DFT results

Within HSE06, C on P's site in Be2Ge2AsP3 in C2 (site 2b at 0 0.78 0.5) is found to have a transition level above valence band (0/-1) of 0.04 eV and a transition level below conduction band (0/-1) of 1.45 eV.